Computed values

| Crystal | Symmetry | Theory | Unit-cell volume [Å³] | Number of formula units Z |
|---|---|---|---|---|
| hafnium aluminum phosphide (Hf$_4$AlP) | P4/mcc, #124 | DFT-PBEsol | 220.9 | 2 |
| Sc2S3 | C2/m | r2SCAN+D3(BJ) | 419.7 | 4 |